compound & symmetry & theory & result \\
\hline
NbRuCN & P3m1 & PBE & cell volume (Z = 1) 43.12 Å³; volume per atom 10.78 Å³ \\
RuRhAl & Pmmm & PBEsol & cell volume (Z = 1) 49.02 Å³ \\
CoAgCu & P2/m & r2SCAN & cell volume (Z = 2) 80.32 Å³; volume per atom 13.39 Å³ \\
Hf4TeS & Pmma & PBEsol & cell volume (12 atoms) 250.2 Å³; volume per atom 20.85 Å³ \\
Hf2TaC2N & P-3m1 & SevenNet-l3i5 (machine-learned potential) & cell volume (6 atoms) 71.09 Å³ \\
Zn2SnGeSb4 & I-4 & HSEsol & cell volume 466.7 Å³; number of formula units Z 2 \\
MnICl & Pmmn & r2SCAN+rVV10 & cell volume 214.1 Å³; number of formula units Z 2 \\
LaCuZnP2 & P3m1 & PBE & cell volume (5 atoms) 97.60 Å³ \\